Simulation summary

* Rb₂PdC₂ [P-3m1], 300 K: r²SCAN a-axis phonon thermal conductivity κph 1.8 W/(m·K), κL,b 1.8 W/(m·K)
* MgMnFeO₄ [P4₁22]: r2SCAN+U electron effective mass for density of states calculations 0.58 mₑ, electron effective density of states (Nc) at 300 K 1.1e+19 cm⁻³, separation between the lowest conduction band and the next one of the same spin 0.12 eV, spin splitting between the conduction band edges 2.25 eV, valence-band hole effective mass 3.8 mₑ, m*_DOS,h 3.1 mₑ
* AlSF [P-1]: r2SCAN+D3(BJ) Voigt–Reuss–Hill shear modulus 19.18 GPa, VRH Young's modulus 47.97 GPa, νH 0.251
* Ac3Ga6O14 [P321]: r²SCAN density of states at the Fermi level with spin-orbit coupling 0.46 per eV per atom
* Ga3Sn5 [Cmmm]: r²SCAN density of states at the Fermi level with spin-orbit coupling 0.45 per eV per atom
* Hf2Ni2AlBi [I-42d]: r²SCAN stiffness coefficient c11 249 GPa, stiffness coefficient c12 73.7 GPa, stiffness coefficient c13 69.9 GPa, stiffness coefficient c33 244 GPa, stiffness coefficient c44 74.9 GPa, stiffness coefficient c66 74.7 GPa
* Li₃OsBr₈ [C222]: r2SCAN+rVV10 Néel temperature 65 K, TMF 99 K, θCW -121 K, bandwidth of spin-wave excitations 19 meV, spin-wave velocity along the fastest direction 13 km s⁻¹, magnon velocity (minimum) 7.3 km s⁻¹
* In(NH₃)(NH₂)F₂ [P2₁/c], n-type conduction: HSE06 + SOC S (900 K, doping 1e+18 cm⁻³) -534 μV K⁻¹, S (900 K, doping 1e+19 cm⁻³) -337 μV K⁻¹, S (900 K, doping 1e+20 cm⁻³) -155 μV K⁻¹